[EV93] rock-salt BaO (space group Fm-3m), -2.4% biaxial strain in the (001) plane: mean electronic dielectric constant ε_∞ = 4.029, static refractive index n(0) averaged over directions = 2.007, signed birefringence (n_ε − n_ω) = -0.036; vs experiment: unstrained BaO (Fm-3m): electronic permittivity 4 (square of refractive index); unstrained BaO (rock-salt, Fm-3m): refractive index 1.98 (at 589 nm)
[r²SCAN+D4] Ca4BiSeSI (space group I-4m2): mean electronic dielectric constant ε_∞ = 6.222, static refractive index n(0) averaged over directions = 2.494